When V3Re5 (space group #123) is calculated with PET-OMat-S (machine-learned potential), the frequency of the lowest Γ-point optical mode (negative values denote imaginary frequencies) is 71.76 cm^-1.
When AcMnTeO6 (space group Cc) is calculated with r2SCAN+U, the Te 5s electron count per atom (filled states) is 0.7, the normalized first moment of the occupied Te 5s projected density of states about the VBM is -10.21 eV, the Te 5p electron count per atom (filled states) is 1.2, the normalized first moment of the occupied Te 5p projected density of states about the VBM is -6.47 eV, the O 2p electron count per atom (filled states) is 4.9 and the normalized first moment of the occupied O 2p projected density of states about the VBM is -3.59 eV.
We ran r2SCAN+rVV10 on ordered Ba3PtI0.5Br1.5 (space group #12) and found that its Ba 5d contribution to N(EF) in states per eV per Ba atom is 0.60, its Pt 5d contribution to N(EF) in states per eV per Pt atom is 0.039, its I 5p contribution to N(EF) in states per eV per I atom is 0.023 and its Br 4p contribution to N(EF) in states per eV per Br atom is 0.048.
When SbAt3 (space group #148) is calculated with r2SCAN+D3(BJ) (remark: without LO-TO splitting), the highest Γ-point phonon frequency is 149 cm^-1.
When Ba2Sc2Bi2As (space group I4/mmm) is calculated with r2SCAN+rVV10, the As-site Vzz is 6.02 ×10²¹ V/m², the EFG asymmetry parameter η at the As site is 0.00, the unsigned quadrupole coupling constant (QCC) of As is 45.3 MHz and the highest-frequency As NQR line is 22.6 MHz.
We ran r2SCAN+rVV10 shifted to the HSE06 gap on Tl4HoTm3S8 (space group #166) and found that its n(E ⊥ c) at 589 nm is 2.72 and its RI at 589 nm (along c) is 2.84.
When rock salt holmium monoselenide (space group #225) is calculated with r²SCAN, the formation enthalpy is -2.0 eV atom⁻¹.
When Cu3Co9O16 (space group #160) is calculated with HSE06, the computed Eg (one spin channel) is 1.72 eV.
We ran r²SCAN on Sr2Pt2O7 (space group #227) and found that its net magnetization is 0.2 μ_B/atom.
When CuO (cupric oxide) (space group #87) is calculated with r²SCAN, the computed dE_g^dir/d ln V is -1.13 eV, the volume dependence of the magnetic moment, ∂ln m/∂ln V is 0.33 and the bulk modulus under hydrostatic loading is 86.3 GPa.
We ran r2SCAN+rVV10 on Rb2K2BeP2 (space group #166) and found that its nearest-neighbour Be–P distance is 1.98 Å, its nearest-neighbour K–P distance is 3.36 Å and its nearest-neighbour Rb–P distance is 3.43 Å.
When NiInGa2 (space group #63) is calculated with r²SCAN, the imaginary part of the dielectric constant due to interband transitions at 0.5 eV is 51, the imaginary part of the dielectric constant due to interband transitions at 0.75 eV is 49, the imaginary part of the dielectric constant due to interband transitions at 1 eV is 58, the imaginary part of the dielectric constant due to interband transitions at 1.25 eV is 50, the imaginary part of the dielectric constant due to interband transitions at 1.5 eV is 44 and the imaginary part of the dielectric constant due to interband transitions at 2 eV is 34.